DFT results

Calculations on Cs2OsF6 in I4/mmm with r2SCAN yield an average net Bader charge per Cs atom of 0.94 e, an average net Bader charge per Os atom of 2.29 e and an average net Bader charge per F atom of -0.70 e. Calculations on Bi₂ZnCoO₆ in R3, no. 146 with r2SCAN+U yield a calculated minimum direct band gap of 0.48 eV and a calculated energy gap including spin-orbit interaction of 0.23 eV. With r2SCAN, we obtain for LaCo₂As₂ in I4/mmm, no. 139 a 400–700 nm absorption cross section per volume of a sphere in water in the small-particle limit of 18 μm²/μm³ and a 700–1350 nm absorption cross section per volume of a sphere in water in the small-particle limit of 7.2 μm²/μm³. Calculations on CaAgScTe3 in P21/m with r2SCAN+rVV10 shifted to the HSE06 gap yield a calculated absorption edge offset above Eg of 0.45 eV, a direct absorption edge (α = 10 μm⁻¹) of 2.27 eV, a direct-transition absorption coefficient α(589 nm) of 7.3 per μm and an ideal solar cell efficiency for a 0.5 μm thick absorber with direct absorption only of 19.6 %. Calculations on RaAuSeF in P4/nmm (-1% biaxial strain in the (110) plane) with PET-MAD-S 1.6 (machine-learned potential) yield an E_strained − E_unstrained of 0.570 meV per atom and a direction-averaged in-plane stress σip (positive for tension) of -0.339 GPa. With r2SCAN+U, we obtain for Mg₃MnO₂(BO₃)₂ in C2/m, no. 12 a heat of formation of -2.75 eV/atom. With HSE06, we obtain for LaCrGeO₅ in Pbam, no. 55 a size of the largest magnetic moment inside any chromium atomic sphere of 2.43 μ_B. Calculations on Ba₄Sb₆O₁₉ in I23, no. 197 with r2SCAN yield an averaged Ba self-IFC of 108 N/m, an averaged Sb self-IFC of 573 N/m and an averaged O self-IFC of 219 N/m. Calculations on a self-trapped hole in Al2TeSe2 in I41md with r2SCAN+rVV10 yield an energy gain of the trapped state over the delocalized state of 0.09 eV, an Et − Ev of 0.33 eV and a lattice deformation energy of 0.24 eV. Calculations on Cm₂Ta₂O₇Cl₂ in C2/m, no. 12 with r2SCAN yield a dNN(Ta–O) of 1.91 Å, a Cm–O nearest-neighbor distance of 2.37 Å and a Cm–Cl nearest-neighbor distance of 2.86 Å. Calculations on α-BaZn₂As₂ with revTPSS yield a heat of formation of -0.69 eV/atom. Calculations on La₄IrPt in C2/m, no. 12 with r2SCAN yield a G of 12.0 GPa, a Young's modulus (Y) of 32.7 GPa, a transverse contraction ratio of 0.36, a ρ_calc of 8.16 g/cm³, a K of 36.1 GPa and an elastic anisotropy (universal index) of 3.2. With r2SCAN, we obtain for CoPd₅Se in P4/mmm, no. 123 a maximum integrated spin magnetization within an atomic sphere of 2.47 μ_B. With LDA, we obtain for BaCa2C3N6 in C2/m a mean atomic volume of 15.3 A^3/atom. With r2SCAN, we obtain for ottemannite Sn2S3 in Pnma a calculated energy gap of 1.03 eV. Experiment gives Sn2S3 (Pnma) a band gap of 1.1 eV. Calculations on perovskite CaNbO₃ with r2SCAN yield a G of 80 GPa and a Young's modulus (Y) of 210 GPa.